Computed values

## Ni9IrGa2 [P4/mmm]
DFT (r2SCAN) results
resistivity times mean free path along worst axis: 12.8 ×10⁻¹⁶ Ω m²
spin polarisation of current: 55 %

## Rb2RaBr4 [I-42d]
r²SCAN+rVV10 results
field gradient Vzz (Rb): -1.17 ×10²¹ V/m²
field gradient's asymmetry (Rb): 0.57
quadrupole coupling size (Rb): 3.77 MHz
highest NQR line (Rb): 1.98 MHz
field gradient Vzz (Ra): 7.53 ×10²¹ V/m²
field gradient's asymmetry (Ra): 0.00

## rhombohedral lithium metatantalate, Pd diffusing interstitially, doubly positive, unpaired electrons: 2
DFT (r2SCAN) results
remark: If the spin changes on the way, to 0 unpaired electrons, the barrier in r2SCAN could be as low as 1.75 eV; If the spin changes on the way, to 0 unpaired electrons, the barrier in HSE06 could be as low as 1.71 eV
migration barrier (in all three dimensions): 2.25 eV

## Sc6MgZr [P4/mmm]
DFT (r2SCAN) results
energy of formation: 0.05 eV per atom

## Ta2WSiC4 [P3m1]
PET-MAD-S 1.6 (machine-learned potential) results
volume: 12.8 Å³ per atom

## wurtzite-stannite Ag2ZnGeS4
DFT (r2SCAN) results
remark: signs depend on the cell's orientation
ions' part of the Pockels coefficient (r33): -1.17 pm/V
ions' part of the Pockels coefficient (r23): 0.98 pm/V
ions' part of the Pockels coefficient (r42): 0.43 pm/V
ions' part of the Pockels coefficient (r51): 1.11 pm/V
ions' part of the Pockels coefficient (r13): 0.51 pm/V

## Sr2AlNbO6 (strontium aluminum niobate) [Fm-3m], +1.5% uniaxial strain along [111]
r²SCAN+D3(BJ)+SOC results
volume: 11.8 Å³ per atom

## Pb8Se3Te5 [P2/m], neutral Te vacancy (VTe) (site 1 of 3), 32-atom cell, from the pure elements
DFT (PBEsol) results
remark: doubtful
defect formation energy: 2.06 eV

## MgZnNBr [Pbca], temperature: 300
Boltzmann equation in PET-MAD, on a structure that the potential relaxed and DFT didn't results
share of the lattice thermal conductivity that is tunnelling between modes at 300 K by the Boltzmann equation in a learned potential: 33.27 %
share of the heat-carrying phonons' scattering that is by four-phonon collisions at 300 K by the Boltzmann equation in a learned potential: 10.7 %
free path beyond which half of the heat is carried at 300 K by the Boltzmann equation in a learned potential: 11.6 nm
lattice thermal conductivity along a at 300 K by the Boltzmann equation in a learned potential: 1.35 W/(m K)
lattice thermal conductivity along b at 300 K by the Boltzmann equation in a learned potential: 1.12 W/(m K)
lattice thermal conductivity along c at 300 K by the Boltzmann equation in a learned potential: 1.10 W/(m K)

## Pd2InS3 [P-3m1]
hybrid DFT (HSE06) results
computed band gap: 0.00 eV

## AlTe (aluminium monotelluride) [P6_3/mmc], p-type conduction
HSE06 with spin–orbit coupling results
Seebeck coefficient at 900 K (doping 1e+18 per cm³): 552 μV/K
Seebeck coefficient at 900 K (doping 1e+19 per cm³): 355 μV/K
Seebeck coefficient at 900 K (doping 1e+20 per cm³): 166 μV/K

## Cs2YCuBr6 [Fm-3m]
r²SCAN+rVV10 results
field gradient Vzz (Cs): 0.00 ×10²¹ V/m²
field gradient Vzz (Y): 0.00 ×10²¹ V/m²
field gradient Vzz (Cu): 0.00 ×10²¹ V/m²
field gradient Vzz (Br): 14.8 ×10²¹ V/m²
field gradient's asymmetry (Br): 0.00
quadrupole coupling size (Br): 111 MHz

## Y2SnF8 [C2/m], conduction electrons
HSE06 with spin–orbit coupling results
highest power factor over relaxation time (with a coefficient of at least 100 microvolt per K, 300 K): 4.5 ×10¹⁰ W/(m K² s)

## KLi2AsS4 [I-42m]
DFT (r2SCAN) results
field gradient Vzz (K): 0.27 ×10²¹ V/m²
field gradient's asymmetry (K): 0.00
quadrupole coupling size (K): 0.389 MHz
highest NQR line (K): 0.195 MHz
field gradient Vzz (Li): 0.144 ×10²¹ V/m²
field gradient's asymmetry (Li): 0.00

## CuAlSi2O6 [C2/c]
DFT (r2SCAN) results
net moment: 0.00 μB per atom

## Y6FeSn2 [P-62m]
DFT (r2SCAN) results
field gradient Vzz (Fe): -0.45 ×10²¹ V/m²
field gradient's asymmetry (Fe): 0.00
field gradient Vzz (Sn): 2.24 ×10²¹ V/m²
field gradient's asymmetry (Sn): 0.00